RPBE gives the (001) surface of Nb2Te in C2/m an adsorption energy of O by RPBE of -0.26 eV, an adsorption energy of H2O by RPBE of -0.25 eV and an adsorption energy of O less that of H2O by RPBE of -0.01 eV.